Ba1 Ca1 O6 Tc2 (Pmc2<sub>1</sub>), element: Tc / r²SCAN+U+V (U and V by linear response) / band gap by r2SCAN+U+V 3.14 eV